{"compound": "Mo2SeS3", "space_group": "P3m1", "method": "vdW-DF-cx", "unit cell volume [Å³]": 109.1, "number of formula units Z": 1}
{"compound": "TaHf2Se6", "space_group": "R-3", "method": "r²SCAN+D3(BJ)", "unit cell volume (hexagonal axes) [Å³]": 646.4, "number of formula units Z": 3}
{"compound": "MoNiLaCaO6", "space_group": "Pc", "method": "r²SCAN+U", "unit cell volume [Å³]": 241.2, "number of formula units Z": 2}
{"compound": "Sc3N2S", "space_group": "Immm", "method": "r2SCAN", "cell volume V [Å³]": 161.3, "number of atoms in the cell": 12}
{"compound": "Ta3TiO8", "space_group": "P2/m", "method": "rVV10", "cell volume (Z = 1) [Å³]": 142.2}
{"compound": "Co4Ru", "space_group": "C2/m", "method": "PBEsol", "unit-cell volume (10 atoms) [Å³]": 109.3, "volume per atom [Å³]": 10.93}
{"compound": "manganese monoselenide", "space_group": "P6_3/mmc", "method": "r2SCAN", "cell volume (8 atoms) [Å³]": 158.7}
{"compound": "Ga2Ir3Mg3B", "space_group": "P-62m", "method": "r2SCAN", "unit cell volume (9 atoms) [Å³]": 125.8, "volume per atom [Å³]": 13.98}
{"compound": "Sc2NF2", "space_group": "P-3m1", "method": "r²SCAN+rVV10", "volume of the unit cell (5 atoms) [Å³]": 59.80}
{"compound": "SrBa2I5Br", "space_group": "Pm", "method": "r²SCAN+rVV10", "volume of the unit cell [Å³]": 351.1, "number of formula units Z": 1, "volume per atom [Å³]": 39.01}
{"compound": "TiInPbI6", "space_group": "P1", "method": "r²SCAN+U+rVV10", "cell volume [Å³]": 357.6, "number of formula units Z": 1, "volume per atom [Å³]": 39.73}
{"compound": "SrPo", "space_group": "Fm-3m", "method": "HSE06", "conventional cell volume [Å³]": 321.6, "number of atoms in the cell": 8, "volume per atom [Å³]": 40.20}
{"compound": "rocksalt indium monophosphide", "method": "SevenNet-l3i5 (machine-learned potential)", "unit cell volume (8 atoms) [Å³]": 170.1}
{"compound": "AlPb11Cs12Br24Cl12", "space_group": "Cm", "method": "HSEsol", "conventional cell volume [Å³]": 4321, "number of formula units Z": 2}
{"compound": "Cu4Y5Si4Br2", "space_group": "P-3m1", "method": "PBE", "cell volume V [Å³]": 333.3, "number of atoms in the cell": 15}
{"compound": "GeO2", "space_group": "I-42d", "method": "r²SCAN+D3(BJ)", "unit cell volume (12 atoms) [Å³]": 187.7}
{"compound": "Heusler SnNi2Sc", "method": "LDA", "unit-cell volume (Z = 4) [Å³]": 226.9}
{"compound": "PbSn4Te5", "space_group": "I4", "method": "HISS", "cell volume V (Z = 2) [Å³]": 649.3}
{"compound": "Lu3AlO6", "space_group": "Cmc21", "method": "PBE", "unit cell volume [Å³]": 506.0, "number of atoms in the cell": 40, "volume per atom [Å³]": 12.65}
{"compound": "Hg8CuAs8P7", "space_group": "Cm", "method": "r²SCAN+rVV10", "conventional cell volume [Å³]": 1103, "number of atoms in the cell": 48}
{"compound": "SnV", "space_group": "I4/mmm", "method": "r2SCAN", "unit cell volume [Å³]": 157.0, "number of formula units Z": 4, "volume per atom [Å³]": 19.62}
{"compound": "AuY6P2Se3", "space_group": "C2/m", "method": "r2SCAN", "volume of the unit cell (Z = 2) [Å³]": 576.5}
{"compound": "TiSc2C2", "space_group": "C2/m", "method": "PET-OMat-S (machine-learned potential)", "unit cell volume (Z = 4) [Å³]": 292.1}
{"compound": "Sn15GaCu48", "space_group": "Fmm2", "method": "r2SCAN", "volume of the unit cell (Z = 4) [Å³]": 3566, "volume per atom [Å³]": 13.93}